Simulation summary

rhombohedral Ti<sub>2</sub>VMoC<sub>4</sub> in R3m | DFT-r2SCAN | unit cell volume (hexagonal axes) 236.5 Å³ | number of atoms in the cell 24 | volume per atom 9.854 Å³
tetragonal mercury(II) selenide (HgSe) in I4/mmm | DFT-PBEsol | cell volume (Z = 4) 184.3 Å³